## ordered HgS₀.₂₅Te₀.₇₅ (P3m1, trigonal)
GGA-PBEsol results
lowest optical-branch frequency at the BZ center (negative for an imaginary mode): 16.17 cm^-1

## Sr₂ZnBi₂ (Cmc2₁, orthorhombic)
PET-OMat-S (machine-learned potential) results
lowest optical-branch frequency at the BZ center (negative for an imaginary mode): 43.59 cm^-1

## AgZnInSe3 (Cm)
PET-OMat-S (machine-learned potential) results
lowest optical-branch frequency at the BZ center (negative for an imaginary mode): 31.70 cm^-1
mean phonon thermal conductivity κph at a temperature of 300 K: 1.894 W/mK
isotopically pure lattice thermal conductivity κ_pure at room temperature, averaged over x, y and z: 1.904 W/mK

## V₂CdCl₆ (C2/m, monoclinic)
rVV10 results
remark: not the ground state
lowest optical-branch frequency at the BZ center (negative for an imaginary mode): 45.24 cm^-1